Simulation summary

At the r2SCAN level, BaPtGa in P213 shows a solar-weighted absorptance of a planar surface of 54 %, a LSPR quality factor −ε′/ε″ (λ = 633 nm) of 0.00, a reflectance at 633 nm of 38 %, a visible light transmittance of a film 10 nm thick of 29 %, an absolute reflectance anisotropy between polarizations at 633 nm of 0 points and an avg. imaginary dielectric constant from band-to-band transitions (800–2500 nm) of 15.7.